DFT results

crystal & space group & functional & result \\
\hline
KBa2P5 & Cmc2_1, orthorhombic & r2SCAN+rVV10 & distance to the next valence band 0.00 eV \\
CrB-type YSi & - & DFT (r2SCAN) & shear modulus 70 GPa; Young's modulus 168 GPa \\